DFT results

Compound & Symmetry & Method & Result & lab value \\
\hline
cesium hexafluoroantimonate (CsSbF6) & R-3 & HSE06 & calculated lowest direct bandgap 7.88 eV; D_calc 3.85 g cm⁻³ & - \\
BaBi2O6 & P-31m & HSE06 & calculated lowest direct bandgap 2.89 eV & optical gap = 2.6 eV (diffuse reflectance) \\
BiScPo3 & C2/m & HSE06 & calculated lowest direct bandgap 0.80 eV & - \\
Li5OBr3 & Immm & PBEsol & calculated lowest direct bandgap 4.43 eV & - \\
Mg2BeN2 (magnesium beryllium nitride) & P21/c & HSE06 & calculated lowest direct bandgap 4.09 eV & - \\
CsSbP2O7 & P312 & r2SCAN & calculated lowest direct bandgap 4.46 eV & - \\
Ra2HgWO6 (radium mercury tungsten oxide) & I4/m & r²SCANh & calculated lowest direct bandgap 3.97 eV; D_calc 10.00 g cm⁻³; E_compound − E_competing phases 34 meV/atom & - \\
CdCN2 & R-3m & HSE06 & calculated lowest direct bandgap 3.75 eV & - \\
beta-LaSc3(BO3)4 & R32 & HSE06 & calculated lowest direct bandgap 6.48 eV & - \\
CsSbS2 & C2/c & HSE06 & calculated lowest direct bandgap 2.62 eV & - \\
beryllium sulphate (BeSO4) & Pc & PBE & calculated lowest direct bandgap 6.80 eV & - \\
Cr2VS4 & C2/m & r2SCAN & calculated lowest direct bandgap 0.71 eV & - \\
NaAl3V2O9 (sodium aluminum vanadium oxide) & P-3 & r2SCAN & calculated lowest direct bandgap 0.47 eV & - \\
TlBiS2 & R-3m & HSE06 & calculated lowest direct bandgap 0.83 eV & band gap = 0.4 eV \\
sodium tetrathiotantalate (Na3TaS4) & P-421c & r²SCANh & calculated lowest direct bandgap 3.19 eV; D_calc 3.40 g cm⁻³ & - \\
diaspore (AlO(OH)) & Pnma & HSE06 & calculated lowest direct bandgap 7.64 eV & - \\